Computed values

[PET-MAD-S 1.6 (machine-learned potential)] TiNbAlC [P-3m1, trigonal]: cell volume (Z = 2) = 113.8 Å³, volume per atom = 14.23 Å³
[r2SCAN+rVV10] CsYMgSe3 [P21/m, monoclinic]: cell volume = 388.2 Å³, number of atoms in the cell = 12, volume per atom = 32.35 Å³
[r²SCAN] Rb3ReH8 [I-42m, tetragonal]: cell volume (24 atoms) = 355.2 Å³, volume per atom = 14.80 Å³
[r²SCAN] Li2BaMg2Si2 [R-3m]: cell volume (hexagonal axes, 21 atoms) = 472.3 Å³, volume per atom = 22.49 Å³